Computed values

r²SCAN+U predicts that Ca2CoWO6 (P21/c, No. 14) (at T = 600 K) has a lattice thermal conductivity (a) of 2.6 W/(m K), a lattice thermal conductivity (b) of 2.5 W/(m K) and a lattice thermal conductivity (c) of 2.7 W/(m K).
DFT (r2SCAN) gives CaTaF7 (calcium heptafluorotantalate) (P21/m, No. 11) (at T = 300 K) a lattice thermal conductivity (a) of 1.2 W/(m K), a lattice thermal conductivity (b) of 1.1 W/(m K) and a lattice thermal conductivity (c) of 1.3 W/(m K).
r²SCAN+rVV10 gives AuIn5Te8 (C2, No. 5) (at T = 300 K) a lattice thermal conductivity (a) of 0.92 W/(m K), a lattice thermal conductivity (b) of 0.82 W/(m K) and a lattice thermal conductivity (c) of 0.96 W/(m K).
DFT (r2SCAN) predicts that Li3PS4 (lithium orthothiophosphate) (Pmn21, No. 31) (at T = 300 K) has a lattice thermal conductivity (a) of 4.4 W/(m K), a lattice thermal conductivity (b) of 3.9 W/(m K) and a lattice thermal conductivity (c) of 5.5 W/(m K).
r²SCAN+rVV10 predicts that CdAl4Sb4S (R3m, No. 160) (at T = 600 K) has a lattice thermal conductivity (a) of 6.3 W/(m K), a lattice thermal conductivity (b) of 6.3 W/(m K) and a lattice thermal conductivity (c) of 3.3 W/(m K).
DFT (r2SCAN) gives Mg2Si2AsP3 (C2) (at 600 K) a lattice thermal conductivity of 8.9 W/(m K), an isotopically pure lattice thermal conductivity of 9.0 W/(m K), a lattice thermal conductivity in 100 nm grains of 4.9 W/(m K), a lattice thermal diffusivity of 4.8 mm²/s, an isochoric heat capacity of 1.85 MJ/(m³ K) and a heat capacity weighted anharmonic linewidth percent of frequency of 1.5.
r²SCAN+rVV10 gives Ba4PdP2 (I-42d, No. 122) (at T = 600 K) a lattice thermal conductivity of 0.70 W/(m K), an isotopically pure lattice thermal conductivity of 0.70 W/(m K), a lattice thermal conductivity in 100 nm grains of 0.61 W/(m K), a lattice thermal diffusivity of 0.56 mm²/s, an isochoric heat capacity of 1.26 MJ/(m³ K) and a heat capacity weighted anharmonic linewidth percent of frequency of 5.7.
DFT (r2SCAN) predicts that Ti3GeO8 (C222, No. 21) (at T = 300 K) has a lattice thermal conductivity of 12 W/(m K), an isotopically pure lattice thermal conductivity of 12 W/(m K), a lattice thermal conductivity in 100 nm grains of 7.6 W/(m K), a lattice thermal diffusivity of 4.3 mm²/s, an isochoric heat capacity of 2.69 MJ/(m³ K) and a heat capacity weighted anharmonic linewidth percent of frequency of 2.6.
DFT (r2SCAN) gives Ga3O3(AsO4) (R3m, No. 160) (at T = 300 K) a lattice thermal conductivity of 4.9 W/(m K), an isotopically pure lattice thermal conductivity of 4.9 W/(m K), a lattice thermal conductivity in 100 nm grains of 3.5 W/(m K), a lattice thermal diffusivity of 1.9 mm²/s, an isochoric heat capacity of 2.60 MJ/(m³ K) and a heat capacity weighted anharmonic linewidth percent of frequency of 3.3.
r²SCAN+rVV10 gives BTe (R-3m, No. 166) (at T = 300 K) a lattice thermal conductivity (a) of 76 W/(m K), a lattice thermal conductivity (b) of 76 W/(m K) and a lattice thermal conductivity (c) of 2.9 W/(m K).
r²SCAN+rVV10 predicts that BiGaAlSe4 (P4/nnc, No. 126) (at T = 300 K) has a lattice thermal conductivity (a) of 2.4 W/(m K), a lattice thermal conductivity (b) of 2.4 W/(m K) and a lattice thermal conductivity (c) of 4.6 W/(m K).
DFT (r2SCAN) gives pyrochlore dysprosium stannate (at T = 300 K) a lattice thermal conductivity of 3.6 W/(m K), an isotopically pure lattice thermal conductivity of 3.7 W/(m K), a lattice thermal conductivity in 100 nm grains of 2.3 W/(m K), a lattice thermal diffusivity of 1.4 mm²/s, an isochoric heat capacity of 2.53 MJ/(m³ K) and a heat capacity weighted anharmonic linewidth percent of frequency of 3.7.
DFT (r2SCAN) gives Y2WO6 (yttrium oxytungstate) (P2/c, No. 13) (at T = 300 K) a lattice thermal conductivity (a) of 4.4 W/(m K), a lattice thermal conductivity (b) of 5.7 W/(m K) and a lattice thermal conductivity (c) of 4.2 W/(m K).
DFT (r2SCAN) gives AgHg2GaS4 (I-42m, No. 121) (at T = 300 K) a lattice thermal conductivity (a) of 0.43 W/(m K), a lattice thermal conductivity (b) of 0.43 W/(m K) and a lattice thermal conductivity (c) of 0.29 W/(m K).
DFT (r2SCAN) gives K2ZrF6 (potassium zirconium fluoride) (C2/c, No. 15) (at T = 300 K) a lattice thermal conductivity of 1.2 W/(m K), an isotopically pure lattice thermal conductivity of 1.2 W/(m K), a lattice thermal conductivity in 100 nm grains of 1.2 W/(m K), a lattice thermal diffusivity of 0.50 mm²/s, an isochoric heat capacity of 2.50 MJ/(m³ K) and a heat capacity weighted anharmonic linewidth percent of frequency of 5.9.
r²SCAN+U gives SrZnMnF6 (P312, No. 149) (at T = 300 K) a lattice thermal conductivity of 2.7 W/(m K), an isotopically pure lattice thermal conductivity of 2.7 W/(m K), a lattice thermal conductivity in 100 nm grains of 2.2 W/(m K), a lattice thermal diffusivity of 1.1 mm²/s, an isochoric heat capacity of 2.50 MJ/(m³ K) and a heat capacity weighted anharmonic linewidth percent of frequency of 4.4.